Simulation summary

Q: What does r2SCAN+rVV10 give for Cs2RbAlCl6 [C2/m] (no spin)?
A: The atomic volume is 30.7 A^3/atom.

Task: estimate the GGA-PBEsol result for trigonal HgSb2 [P-3m1, No. 164].
Answer: net magnetic moment μ 0.00 μB/atom